Simulation summary

crystal	symmetry	case	theory	remark	result
ilmenite NaBiO3	R-3	holes	r²SCAN with spin–orbit coupling	The undoped crystal's own electrons and holes change the coefficient by 10 μV/K or more up to 10¹⁸ per cm³ at 900 K, and the second set's often at heavier doping and lower temperature too. Those values hang on the gap, and on giving electrons and holes the same relaxation time. r2SCAN usually makes a gap too narrow. HSE06 gives these bands a gap of 2.66 eV; The holes are so heavy that they may hop rather than move in bands, which the calculation assumes	Seebeck coefficient α for a doping density of 1e+18/cm³ at 600 K 909 μV K⁻¹; Seebeck coefficient α for a doping density of 1e+19/cm³ at 600 K 711 μV K⁻¹; Seebeck coefficient α for a doping density of 1e+20/cm³ at 600 K 513 μV K⁻¹; Seebeck coefficient α for a doping density of 1e+21/cm³ at 600 K 315 μV K⁻¹
rhombohedral Ba₃V₂S₈	R-3m	valence-band holes	HSE06 with spin–orbit coupling	-	Seebeck coefficient α for a doping density of 1e+18/cm³ at 600 K 620 μV K⁻¹; Seebeck coefficient α for a doping density of 1e+19/cm³ at 600 K 423 μV K⁻¹; Seebeck coefficient α for a doping density of 1e+20/cm³ at 600 K 237 μV K⁻¹; Seebeck coefficient α for a doping density of 1e+21/cm³ at 600 K 118 μV K⁻¹
hexagonal TlMo₃Te₃	P6₃/m	valence-band holes	r²SCAN with spin–orbit coupling	The undoped crystal's own electrons and holes change the coefficient by 10 μV/K or more up to 10²⁰ per cm³ at 300 K, up to 10²⁰ at 600 K and up to 10²⁰ at 900 K, and the second set's often at heavier doping and lower temperature too. Those values, of which some even have their sign reversed, hang on the overlap, and on giving electrons and holes the same relaxation time. r2SCAN can close a real gap. HSE06 gives these bands no gap	Seebeck coefficient α for a doping density of 1e+18/cm³ at 600 K 7 μV K⁻¹; Seebeck coefficient α for a doping density of 1e+19/cm³ at 600 K 7 μV K⁻¹; Seebeck coefficient α for a doping density of 1e+20/cm³ at 600 K 4 μV K⁻¹; Seebeck coefficient α for a doping density of 1e+21/cm³ at 600 K -23 μV K⁻¹
rhombohedral Ba₂SrTeO₆	R-3	valence-band holes	r²SCAN with spin–orbit coupling	-	Seebeck coefficient α for a doping density of 1e+18/cm³ at 600 K 848 μV K⁻¹; Seebeck coefficient α for a doping density of 1e+19/cm³ at 600 K 650 μV K⁻¹; Seebeck coefficient α for a doping density of 1e+20/cm³ at 600 K 452 μV K⁻¹; Seebeck coefficient α for a doping density of 1e+21/cm³ at 600 K 254 μV K⁻¹
monoclinic C₈H₄O₄Sn	C2	conduction electrons	r²SCAN with spin–orbit coupling	-	Seebeck coefficient α for a doping density of 1e+18/cm³ at 600 K -710 μV K⁻¹; Seebeck coefficient α for a doping density of 1e+19/cm³ at 600 K -512 μV K⁻¹; Seebeck coefficient α for a doping density of 1e+20/cm³ at 600 K -313 μV K⁻¹; Seebeck coefficient α for a doping density of 1e+21/cm³ at 600 K -118 μV K⁻¹
monoclinic Sr₂HfSnO₆	P2₁/c	valence-band holes	HSE06 with spin–orbit coupling	-	Seebeck coefficient α for a doping density of 1e+18/cm³ at 600 K 833 μV K⁻¹; Seebeck coefficient α for a doping density of 1e+19/cm³ at 600 K 635 μV K⁻¹; Seebeck coefficient α for a doping density of 1e+20/cm³ at 600 K 437 μV K⁻¹; Seebeck coefficient α for a doping density of 1e+21/cm³ at 600 K 242 μV K⁻¹
rhombohedral samarium oxide fluoride	-	valence-band holes	r²SCAN with spin–orbit coupling	-	Seebeck coefficient α for a doping density of 1e+18/cm³ at 600 K 772 μV K⁻¹; Seebeck coefficient α for a doping density of 1e+19/cm³ at 600 K 574 μV K⁻¹; Seebeck coefficient α for a doping density of 1e+20/cm³ at 600 K 376 μV K⁻¹; Seebeck coefficient α for a doping density of 1e+21/cm³ at 600 K 178 μV K⁻¹
CuAlTeS	I212121	electrons	r²SCAN with spin–orbit coupling	-	Seebeck coefficient α for a doping density of 1e+18/cm³ at 600 K -412 μV K⁻¹; Seebeck coefficient α for a doping density of 1e+19/cm³ at 600 K -222 μV K⁻¹; Seebeck coefficient α for a doping density of 1e+20/cm³ at 600 K -80 μV K⁻¹